First-principles data

r2SCAN predicts that BaTbIO6 in P312, #149 has an energy offset between the first and second valence bands of 0.12 eV.
r2SCAN gives RbSbSeO6 in P312, #149 an energy offset between the first and second valence bands of 0.00 eV.
r2SCAN gives CaLa4Si3O13 in P6_3, #173 an energy offset between the first and second valence bands of 0.14 eV.
r²SCAN+rVV10 gives Ba3SrS4 in Cmmm, #65 an energy offset between the first and second valence bands of 0.00 eV.
r2SCAN gives Li3RhF6 in R-3, #148 an energy offset between the first and second valence bands of 0.00 eV.
r²SCAN+rVV10 gives CsMg2In2Cl7 in R32, #155 an energy offset between the first and second valence bands of 0.58 eV.
r2SCAN predicts that SrMgO2 in Pnma, #62 has an energy offset between the first and second valence bands of 0.00 eV.
r²SCAN+rVV10 predicts that C8H11N7O5 in P-1, #2 has an energy offset between the first and second valence bands of 0.00 eV.
r2SCAN predicts that Rb3CoRh2Se6 in C2/m has an energy offset between the first and second valence bands of 0.14 eV.
r2SCAN predicts that Li2PbSiSe4 in Cm, #8 has an energy offset between the first and second valence bands of 0.19 eV.
r²SCAN+rVV10 gives Na3ErBi2Se6 in C2/m an energy offset between the first and second valence bands of 0.51 eV.
r²SCAN+rVV10 gives RbAgS3 in C2/c an energy offset between the first and second valence bands of 0.48 eV.